Simulation summary

Formula; Space group; System; Functional; Remark; Result
gudmundite (FeSbS); -; Cl substitutional on S; r2SCAN with HSE06 band edges; -; spectral width of the emission at T = 300 K (e⁻ capture, initial q = +1) 0.24 eV
Zr2Ru3NiSi2Ge; Amm2; -; WC; -; DOS within ~0.4 eV of EF 0.624 states/eV per atom
C16H30N2NiO10; P-1; -; r2SCAN+rVV10; -; "NN H–O separation 0.98 Å; NN H–C separation 1.09 Å; NN C–O separation 1.25 Å; NN N–C separation 1.48 Å; NN Ni–O separation 2.06 Å"
NaRuF6; R-3; -; DFT-r2SCAN; -; calculated energy gap 2.15 eV
C11H22N2S4; P2_1; -; r2SCAN+rVV10 shifted to the HSE06 gap; -; "n (λ = 589 nm, E at 9° to a) 1.67; principal refractive index at 589 nm (axis nearly normal to the ab plane) 1.88; index of refraction for b-polarized light (589 nm) 1.93"
BaCa2Ti2O7; I4/mmm; -; DFT-r2SCAN; -; volume 12.6 A^3/atom
SrLaYHfO6; P2_1; -; DFT-r2SCAN; -; heat of formation -3.71 eV atom⁻¹
HgCd2O3; Imm2; -; r2SCAN+SOC; The undoped crystal's own electrons and holes change the coefficient by 10 μV/K or more up to 10²⁰ per cm³ at 300 K, up to 10²⁰ at 600 K and up to 10²¹ at 900 K, and the second set's often at heavier doping and lower temperature too. Those values, of which some even have their sign reversed, hang on the gap, and on giving electrons and holes the same relaxation time. r2SCAN usually makes a gap too narrow. HSE06 gives these bands a gap of 0.29 eV; "thermopower S (undoped, T = 300 K) -92 μV K⁻¹; thermopower S (undoped, T = 600 K) -64 μV K⁻¹; thermopower S (undoped, T = 900 K) -53 μV K⁻¹"
Y2MgSe4; Fd-3m; Ca on Y's site; r2SCAN+rVV10 with HSE06 band edges; further charges may be stable; "number of unpaired electrons (q = 0) 1; number of unpaired electrons (q = -1) 0.00"
CsBe4P3; P4/mmm; [100] axis strained uniaxially by +2%; DFT-r2SCAN; -; lowest optical phonon frequency at Γ (imaginary shown as negative) 71.33 cm⁻¹
HfAuAl; P-62m; -; DFT-r2SCAN; -; "reflectance at a wavelength of 450 nm 53 %; reflectance at a wavelength of 550 nm 51 %; reflectance at a wavelength of 633 nm 52 %; reflectance at a wavelength of 650 nm 52 %"
Ag2CdGeTe2Se2; C2; In on Cd's site, in the growth that favours it most; r2SCAN+rVV10 with HSE06 band edges; -; "formation energy (charge +1, Fermi level at VBM) -0.10 eV; formation energy (charge 0, Fermi level at VBM) 0.69 eV"
Ta2TiNb3; R-3m; -; DFT-PBEsol; -; heat of formation 0.12 eV atom⁻¹
PbBi2S4; R-3m; -; DFT-HSE06; -; calculated smallest valence-to-conduction band separation at the same k-point 1.34 eV
TbNbO4; C2/c; at 300 K; DFT-r2SCAN; -; "cubic-to-harmonic force ratio in percent at classical thermal displacements 14; four-phonon share of heat-carrying phonon scattering in per cent 7; percentage of κ_lat carried by phonon coherences 8"
LiNbO2; P6_3/mmc; -; DFT-r2SCAN; -; "Fröhlich effective mass for holes 0.75 mₑ; electron Fröhlich mass 2.8 mₑ"